HSE06 with spin–orbit coupling predicts that electrons in La2BiCuS5 in Pnma has a maximum PF/τ at 300 K of 6.8 ×10¹⁰ W/(m K² s), a maximum PF/τ at 600 K of 13 ×10¹⁰ W/(m K² s) and a maximum PF/τ at 900 K of 19 ×10¹⁰ W/(m K² s).
HSE06 with spin–orbit coupling predicts that electrons in CsBaPS4 in Pnma has a maximum PF/τ at 300 K of 3.4 ×10¹⁰ W/(m K² s), a maximum PF/τ at 600 K of 8.9 ×10¹⁰ W/(m K² s) and a maximum PF/τ at 900 K of 15 ×10¹⁰ W/(m K² s).
r²SCAN with spin–orbit coupling gives p-type transport in tetragonal KBrF4 (potassium tetrafluorobromate) in I4/mcm (remark: The holes are so heavy that they may hop rather than move in bands, which the calculation assumes) a maximum PF/τ at 300 K of 1.6 ×10¹⁰ W/(m K² s), a maximum PF/τ at 600 K of 0.88 ×10¹⁰ W/(m K² s) and a maximum PF/τ at 900 K of 0.59 ×10¹⁰ W/(m K² s).
HSE06 with spin–orbit coupling predicts that p-type transport in orthorhombic NaZnSiO3(OH) in P2_12_12_1 has a maximum PF/τ at 300 K of 16 ×10¹⁰ W/(m K² s) and a maximum PF/τ at 600 K of 24 ×10¹⁰ W/(m K² s).
HSE06 with spin–orbit coupling predicts that electrons in the conduction band of tetragonal CaAgBiF6 in P4_2nm (remark: The electrons are so heavy that they may hop rather than move in bands, which the calculation assumes) has a maximum PF/τ at 300 K of 10 ×10¹⁰ W/(m K² s), a maximum PF/τ at 600 K of 13 ×10¹⁰ W/(m K² s) and a maximum PF/τ at 900 K of 11 ×10¹⁰ W/(m K² s).
r²SCAN with spin–orbit coupling gives electrons in Ca2TiSnSi2O10 in P-1 (remark: The electrons are so heavy that they may hop rather than move in bands, which the calculation assumes) a maximum PF/τ at 300 K of 12 ×10¹⁰ W/(m K² s), a maximum PF/τ at 600 K of 12 ×10¹⁰ W/(m K² s) and a maximum PF/τ at 900 K of 11 ×10¹⁰ W/(m K² s).
r²SCAN with spin–orbit coupling gives electrons in the conduction band of orthorhombic SrLa4Al4TiO15 in Cmmm a maximum PF/τ at 300 K of 11 ×10¹⁰ W/(m K² s), a maximum PF/τ at 600 K of 22 ×10¹⁰ W/(m K² s) and a maximum PF/τ at 900 K of 30 ×10¹⁰ W/(m K² s).
HSE06 with spin–orbit coupling predicts that electrons in the conduction band of tetragonal Hf2TiO6 in P4_2/mnm has a maximum PF/τ at 300 K of 35 ×10¹⁰ W/(m K² s), a maximum PF/τ at 600 K of 43 ×10¹⁰ W/(m K² s) and a maximum PF/τ at 900 K of 39 ×10¹⁰ W/(m K² s).
HSE06 with spin–orbit coupling gives electrons in LiNb3O8 in C2/c a maximum PF/τ at 300 K of 11 ×10¹⁰ W/(m K² s), a maximum PF/τ at 600 K of 21 ×10¹⁰ W/(m K² s) and a maximum PF/τ at 900 K of 26 ×10¹⁰ W/(m K² s).
r²SCAN with spin–orbit coupling predicts that electrons in α-PbO in P4/nmm has a maximum PF/τ at 300 K of 4.8 ×10¹⁰ W/(m K² s), a maximum PF/τ at 600 K of 13 ×10¹⁰ W/(m K² s) and a maximum PF/τ at 900 K of 24 ×10¹⁰ W/(m K² s).
r²SCAN with spin–orbit coupling gives holes in In2SbP in I-42d (remark: The undoped crystal's own electrons and holes change the coefficient by 10 μV/K or more up to 10¹⁸ per cm³ at 600 K and up to 10¹⁹ at 900 K, and the second set's often at heavier doping and lower temperature too. Those values, of which some even have their sign reversed, hang on the gap, and on giving electrons and holes the same relaxation time. r2SCAN usually makes a gap too narrow. HSE06 gives these bands a gap of 0.69 eV) a maximum power factor per unit relaxation time (PF/τ) for Seebeck magnitudes ≥ 100 μV/K at 300 K of 5.3 ×10¹⁰ W/(m K² s) and a maximum power factor per unit relaxation time (PF/τ) for Seebeck magnitudes ≥ 100 μV/K at 600 K of 21 ×10¹⁰ W/(m K² s).
r²SCAN with spin–orbit coupling predicts that p-type transport in orthorhombic As2S5 (arsenic pentasulfide) in Fdd2 has a maximum PF/τ at 300 K of 11 ×10¹⁰ W/(m K² s), a maximum PF/τ at 600 K of 20 ×10¹⁰ W/(m K² s) and a maximum PF/τ at 900 K of 22 ×10¹⁰ W/(m K² s).
HSE06 with spin–orbit coupling predicts that electrons in Ti2NiRuSb2 in I-42d has a maximum PF/τ at 300 K of 7.4 ×10¹⁰ W/(m K² s), a maximum PF/τ at 600 K of 20 ×10¹⁰ W/(m K² s) and a maximum PF/τ at 900 K of 34 ×10¹⁰ W/(m K² s).
r²SCAN with spin–orbit coupling gives p-type transport in monoclinic AgScF4 in P2_1/c a maximum PF/τ at 300 K of 6.0 ×10¹⁰ W/(m K² s), a maximum PF/τ at 600 K of 9.6 ×10¹⁰ W/(m K² s) and a maximum PF/τ at 900 K of 9.6 ×10¹⁰ W/(m K² s).
HSE06 with spin–orbit coupling gives electrons in the conduction band of orthorhombic CaLu2O4 in Pnma a maximum PF/τ at 300 K of 4.0 ×10¹⁰ W/(m K² s), a maximum PF/τ at 600 K of 11 ×10¹⁰ W/(m K² s) and a maximum PF/τ at 900 K of 19 ×10¹⁰ W/(m K² s).
r²SCAN with spin–orbit coupling gives electrons in the conduction band of tetragonal Zn2GeSiP4 in I-4 a maximum PF/τ at 300 K of 8.8 ×10¹⁰ W/(m K² s), a maximum PF/τ at 600 K of 31 ×10¹⁰ W/(m K² s) and a maximum PF/τ at 900 K of 60 ×10¹⁰ W/(m K² s).
HSE06 with spin–orbit coupling predicts that p-type transport in tetragonal In2GeSe in I-42d has a maximum PF/τ at 300 K of 15 ×10¹⁰ W/(m K² s), a maximum PF/τ at 600 K of 41 ×10¹⁰ W/(m K² s) and a maximum PF/τ at 900 K of 63 ×10¹⁰ W/(m K² s).
r²SCAN with spin–orbit coupling gives electrons in the conduction band of triclinic BaAg2GeTe3S in P1 (remark: The undoped crystal's own electrons and holes change the coefficient by 10 μV/K or more up to 10¹⁹ per cm³ at 600 K and up to 10¹⁹ at 900 K, and the second set's often at heavier doping and lower temperature too. Those values hang on the gap, and on giving electrons and holes the same relaxation time. r2SCAN usually makes a gap too narrow. HSE06 gives these bands a gap of 0.65 eV) a maximum PF/τ at 300 K of 4.4 ×10¹⁰ W/(m K² s), a maximum PF/τ at 600 K of 11 ×10¹⁰ W/(m K² s) and a maximum PF/τ at 900 K of 18 ×10¹⁰ W/(m K² s).
HSE06 with spin–orbit coupling gives electrons in the conduction band of monoclinic Ba2SiTe4 in P2_1/m a maximum PF/τ at 300 K of 7.1 ×10¹⁰ W/(m K² s), a maximum PF/τ at 600 K of 14 ×10¹⁰ W/(m K² s) and a maximum PF/τ at 900 K of 19 ×10¹⁰ W/(m K² s).
HSE06 with spin–orbit coupling predicts that electrons in Ca2Sn3O8 in C2/m has a maximum PF/τ at 300 K of 2.6 ×10¹⁰ W/(m K² s), a maximum PF/τ at 600 K of 7.1 ×10¹⁰ W/(m K² s) and a maximum PF/τ at 900 K of 13 ×10¹⁰ W/(m K² s).
HSE06 with spin–orbit coupling gives p-type transport in triclinic NbSe2Br2 in P-1 a maximum PF/τ at 300 K of 9.5 ×10¹⁰ W/(m K² s), a maximum PF/τ at 600 K of 16 ×10¹⁰ W/(m K² s) and a maximum PF/τ at 900 K of 17 ×10¹⁰ W/(m K² s).
HSE06 with spin–orbit coupling gives electrons in the conduction band of triclinic CsB9H14 (cesium tetradecahydrononaborate) in P-1 a maximum PF/τ at 300 K of 7.5 ×10¹⁰ W/(m K² s), a maximum PF/τ at 600 K of 11 ×10¹⁰ W/(m K² s) and a maximum PF/τ at 900 K of 11 ×10¹⁰ W/(m K² s).
HSE06 with spin–orbit coupling predicts that electrons in the conduction band of wurtzite-derived Zn2PN3 has a maximum PF/τ at 300 K of 2.4 ×10¹⁰ W/(m K² s), a maximum PF/τ at 600 K of 6.6 ×10¹⁰ W/(m K² s) and a maximum PF/τ at 900 K of 12 ×10¹⁰ W/(m K² s).
HSE06 with spin–orbit coupling gives electrons in the conduction band of orthorhombic BaHfF6 (barium hexafluorohafnate) in Cmme a maximum PF/τ at 300 K of 6.6 ×10¹⁰ W/(m K² s), a maximum PF/τ at 600 K of 15 ×10¹⁰ W/(m K² s) and a maximum PF/τ at 900 K of 20 ×10¹⁰ W/(m K² s).